Simulation summary

compound	symmetry	case	method	result
strontium amide	I41/amd	hole carriers	r2SCAN + spin-orbit coupling	Seebeck coefficient at 900 K (doping 1e+18 per cm³) 821 μV/K; Seebeck coefficient at 900 K (doping 1e+19 per cm³) 623 μV/K; Seebeck coefficient at 900 K (doping 1e+20 per cm³) 424 μV/K; Seebeck coefficient at 900 K (doping 1e+21 per cm³) 225 μV/K
orthorhombic CaVO3	-	-	r2SCAN+U	mean linear thermal expansion at 300 K 8.0 ppm/K; mean linear thermal expansion from 300 to 1000 K 9.1 ppm/K; fully quasi harmonic thermal expansion at 300 K 8.3 ppm/K; mean Gruneisen parameter at 300 K 1.44; thermal pressure at 300 K 4.3 MPa/K; zero point swelling 0.65 % of volume